Computed values

Calculations on Hf3ZrS4Te4 (Cm) with PBE+D3(BJ) yield a unit cell volume of 613.6 Å³ and a number of atoms in the cell of 24.
Calculations on Hg2ZnMgO4 (#2) with r2SCAN yield a volume of the conventional unit cell of 105.1 Å³, a number of atoms in the cell of 8 and a volume per atom of 13.14 Å³.
Calculations on Ag2BaSi2 (#139) with PET-OMAD-S (machine-learned potential) yield a volume of the unit cell of 209.2 Å³, a number of formula units Z of 2 and a volume per atom of 20.92 Å³.
With PBE, we obtain for PdSi (P213) a conventional cell volume (Z = 4) of 116.3 Å³.
With PBEsol, we obtain for Al5Cu3Ag2 (#12) a unit-cell volume (Z = 2) of 299.2 Å³ and a volume per atom of 14.96 Å³.
With r2SCAN, we obtain for GaCo4Ge3 (#146) a volume of the unit cell (hexagonal axes) of 294.0 Å³ and a number of atoms in the cell of 24.
With GFN1-xTB (tight binding), we obtain for In4BP5 (#119) a volume of the conventional unit cell (20 atoms) of 469.3 Å³.
With r2SCAN+rVV10, we obtain for PdSr2O3 (#44) a cell volume (12 atoms) of 178.6 Å³.
Calculations on TlEu3O (#221) with r2SCAN yield a unit-cell volume (5 atoms) of 127.8 Å³ and a volume per atom of 25.55 Å³.
Calculations on Na4TeO5 (#2) with r2SCANh yield a unit cell volume (20 atoms) of 240.4 Å³.
Calculations on BiVNbTi (#139) with HISS yield a cell volume (Z = 4) of 283.5 Å³.
Calculations on AuScSi (#187) with r2SCAN+rVV10 yield a unit-cell volume of 104.9 Å³, a number of atoms in the cell of 6 and a volume per atom of 17.49 Å³.
Calculations on TiSi2O6 (#21) with r2SCAN yield a cell volume of 281.2 Å³ and a number of atoms in the cell of 18.
With PBEsol, we obtain for Au2La3As4 (#12) a unit cell volume (Z = 2) of 430.1 Å³.
Calculations on K2Mn3Br2Cl6 (R-3m) with r2SCAN+U+rVV10 yield a volume of the conventional unit cell (hexagonal axes, 39 atoms) of 1064 Å³.
With revPBE, we obtain for body-centered cubic vanadium metal a conventional cell volume of 27.38 Å³ and a number of atoms in the cell of 2.
Calculations on Li2NiMnP2O8 (#11) with r2SCAN+U yield a cell volume V (Z = 2) of 288.4 Å³.
With r2SCAN, we obtain for C14 Laves phase Ru2Tm a unit cell volume (12 atoms) of 205.7 Å³.
With PBEsol, we obtain for FeZrH2 (#65) a cell volume V of 137.1 Å³ and a number of formula units Z of 4.
With HSEsol, we obtain for Fr3HF2 (#164) a unit cell volume (Z = 1) of 176.4 Å³.
Calculations on AuAsTe (#198) with r2SCAN+rVV10 yield a unit-cell volume (12 atoms) of 284.0 Å³.
With PBEsol, we obtain for Ga6HfY (#123) a cell volume of 140.0 Å³ and a number of atoms in the cell of 8.
Calculations on BaAsCl (#62) with PBE yield a volume of the conventional unit cell of 350.0 Å³, a number of atoms in the cell of 12 and a volume per atom of 29.17 Å³.
With SevenNet-l3i5 (machine-learned potential), we obtain for CsMg2Cu2As3 (Pmmm) a unit cell volume (Z = 1) of 191.3 Å³ and a volume per atom of 23.92 Å³.